DFT results

1. orthorhombic SrSnOTe in Pnma, orthorhombic: r²SCAN+rVV10 energy above hull 57 meV/atom, cohesive energy 4.43 eV/atom, density 5.63 g/cm³, formation energy with spin-orbit coupling -1.732 eV/atom
2. orthorhombic CsSiF₅ in Imm2, orthorhombic: r2SCAN energy above hull 51 meV/atom, cohesive energy 4.75 eV/atom, density 2.75 g/cm³
3. CsRb2Mg2Cl7 in I4/mmm: r²SCAN+rVV10 energy above hull 5 meV/atom, cohesive energy 3.59 eV/atom, density 3.06 g/cm³
4. triclinic Au₂(Se₆)(AsF₆)₂ in P-1, triclinic: r²SCAN+rVV10 energy above hull 0.0 meV/atom, cohesive energy 3.35 eV/atom, density 5.57 g/cm³, formation energy with spin-orbit coupling -1.497 eV/atom
5. monoclinic Na₃AgF₆ in P2₁/c, monoclinic: r2SCAN energy above hull 23 meV/atom, cohesive energy 3.43 eV/atom, density 3.69 g/cm³
6. LaAgOSe in P4/nmm: r2SCAN energy above hull 0.0 meV/atom, cohesive energy 5.26 eV/atom, density 7.07 g/cm³
7. orthorhombic KCuAlF₆ in Pnma, orthorhombic: r2SCAN energy above hull 0.0 meV/atom, cohesive energy 4.57 eV/atom, density 3.56 g/cm³
8. orthorhombic SrEuMnSe₃ in Cmcm, orthorhombic: r²SCAN+rVV10 energy above hull 67 meV/atom, cohesive energy 4.48 eV/atom, density 5.42 g/cm³
9. trigonal KInGa₂Cl₈ in P-3m1, trigonal: r²SCAN+rVV10 energy above hull 58 meV/atom, cohesive energy 3.17 eV/atom, density 2.27 g/cm³
10. monoclinic PbTeO₄ (lead tellurate) in C2/c, monoclinic: r2SCAN energy above hull 0.0 meV/atom, cohesive energy 3.94 eV/atom, density 8.20 g/cm³, formation energy with spin-orbit coupling -1.127 eV/atom
11. monoclinic Na₃AlB₄O₉ in P2₁/m, monoclinic: r2SCAN energy above hull 0.0 meV/atom, cohesive energy 5.99 eV/atom, density 2.63 g/cm³
12. PH4At in P4/nmm: r²SCAN+rVV10 energy above hull 0.0 meV/atom, density 4.26 g/cm³, formation energy with spin-orbit coupling -0.052 eV/atom
13. Sr2AgF6 in P-1: r2SCAN energy above hull 47 meV/atom, cohesive energy 4.54 eV/atom, density 4.71 g/cm³
14. InTiVBr6 in C2: r²SCAN+U+rVV10 energy above hull 40 meV/atom, density 4.15 g/cm³
15. tetragonal TlIn₂Br₂Cl in I4/mmm, tetragonal: r²SCAN+rVV10 energy above hull 75 meV/atom, cohesive energy 2.82 eV/atom, density 5.11 g/cm³, formation energy with spin-orbit coupling -0.796 eV/atom
16. monoclinic In₃AsTe₃ in Cm, monoclinic: r²SCAN+rVV10 energy above hull 9 meV/atom, cohesive energy 3.04 eV/atom, density 5.68 g/cm³, formation energy with spin-orbit coupling -0.392 eV/atom
17. monoclinic C₈H₅F₃OS in P2₁/c, monoclinic: r²SCAN+rVV10 energy above hull 290 meV/atom, cohesive energy 5.02 eV/atom, density 1.70 g/cm³
18. rhombohedral Tb₇PtI₁₂ in R-3, rhombohedral: r²SCAN+rVV10 (remark: 4f levels left out) energy above hull 6 meV/atom, density 6.44 g/cm³, net moment without 4f moments 0.00 μB per formula unit, formation energy with spin-orbit coupling -1.495 eV/atom
19. HgCd2Cl6 in C2/m: r²SCAN+rVV10 energy above hull 11 meV/atom, cohesive energy 2.48 eV/atom, density 4.73 g/cm³, formation energy with spin-orbit coupling -1.217 eV/atom
20. tetragonal CsRbK₂H₄ in I4/mmm, tetragonal: r²SCAN+rVV10 energy above hull 31 meV/atom, cohesive energy 1.87 eV/atom, density 2.40 g/cm³
21. Rb3B6O10Cl in R3m: r2SCAN energy above hull 4 meV/atom, cohesive energy 6.00 eV/atom, density 3.12 g/cm³
22. monoclinic Gd₃Si₂S₈Br in C2/c, monoclinic: r2SCAN energy above hull 4 meV/atom, cohesive energy 4.98 eV/atom, density 4.55 g/cm³; vs experiment: density = 4.632 g/cm³ (single crystal, calculated from X-ray cell)
23. Ba(AsF6)2 in P1: r²SCAN+rVV10 energy above hull 0.0 meV/atom, cohesive energy 4.04 eV/atom, density 4.05 g/cm³
24. orthorhombic Na₅OsO₄N in Cmcm, orthorhombic: r2SCAN energy above hull 0.0 meV/atom, cohesive energy 4.00 eV/atom, density 4.25 g/cm³, formation energy with spin-orbit coupling -1.305 eV/atom